## Gd2SiO4Te (No. 57), 600 K
r2SCAN meta-GGA results
50% thermal conductivity accumulation frequency at 100 nm grain size: 63 cm-1
90% thermal conductivity accumulation frequency at 100 nm grain size: 293 cm-1

## ZnIn2TeS3 (No. 10), 600 K
r2SCAN+rVV10 results
50% thermal conductivity accumulation frequency at 100 nm grain size: 40 cm-1
90% thermal conductivity accumulation frequency at 100 nm grain size: 88 cm-1

## AgMg2AlSe4 (No. 121), 300 K
r2SCAN+rVV10 results
50% thermal conductivity accumulation frequency at 100 nm grain size: 55 cm-1
90% thermal conductivity accumulation frequency at 100 nm grain size: 115 cm-1

## YMnAlO5 (No. 55), 300 K
r2SCAN+U results
50% thermal conductivity accumulation frequency at 100 nm grain size: 116 cm-1
90% thermal conductivity accumulation frequency at 100 nm grain size: 317 cm-1

## Ca2ZrTiSi2O10 (No. 2), 600 K
r2SCAN meta-GGA results
50% thermal conductivity accumulation frequency at 100 nm grain size: 140 cm-1
90% thermal conductivity accumulation frequency at 100 nm grain size: 662 cm-1

## MgIn2Te4 (No. 82), 600 K
r2SCAN+rVV10 results
50% thermal conductivity accumulation frequency at 100 nm grain size: 30 cm-1
90% thermal conductivity accumulation frequency at 100 nm grain size: 57 cm-1

## ZrGeSeS3 (Cmc21), at 600 K
r2SCAN+rVV10 results
50% thermal conductivity accumulation frequency at 100 nm grain size: 68 cm-1
90% thermal conductivity accumulation frequency at 100 nm grain size: 150 cm-1

## Ba2YbSbO6 (Fm-3m), at 600 K
r2SCAN meta-GGA results
50% thermal conductivity accumulation frequency at 100 nm grain size: 81 cm-1
90% thermal conductivity accumulation frequency at 100 nm grain size: 205 cm-1

## BaTm2Se4 (No. 62), 300 K
r2SCAN+rVV10 results
50% thermal conductivity accumulation frequency at 100 nm grain size: 51 cm-1
90% thermal conductivity accumulation frequency at 100 nm grain size: 106 cm-1

## SrNb2O4 (No. 57), 600 K
r2SCAN meta-GGA results
50% thermal conductivity accumulation frequency at 100 nm grain size: 172 cm-1
90% thermal conductivity accumulation frequency at 100 nm grain size: 306 cm-1

## SrGeS2 (No. 26), 600 K
r2SCAN meta-GGA results
50% thermal conductivity accumulation frequency at 100 nm grain size: 59 cm-1
90% thermal conductivity accumulation frequency at 100 nm grain size: 157 cm-1

## AgIn2AsS2 (No. 119), 300 K
r2SCAN+rVV10 results
50% thermal conductivity accumulation frequency at 100 nm grain size: 50 cm-1
90% thermal conductivity accumulation frequency at 100 nm grain size: 122 cm-1